NaCsS [R-3m] | vdW-DF | cell volume (hexagonal axes) 657.7 Å³ | number of atoms in the cell 18